Simulation summary

We ran r2SCAN+SOC on TaPd₂ (Immm) and found that its average DOS within approximately ±0.2 eV of the Fermi level is 0.558 states/eV per atom and its average band velocity magnitude at EF is 5.245 10⁵ m/s.
We ran LDA (VWN) on Y₄ZnSi₃ (P4/mmm) (fixed Y₄ZnGa₃ cell) and found that its average DOS within approximately ±0.2 eV of the Fermi level is 0.816 states/eV per atom.
When ZrTiSb₂O (C2/m) is calculated with HSE06, the average DOS within approximately ±0.2 eV of the Fermi level is 0.231 states/eV per atom.
When Sc₄IrPd₃ (P4/mmm) is calculated with HSE03 (remark: doubtful), the average DOS within approximately ±0.2 eV of the Fermi level is 0.472 states/eV per atom.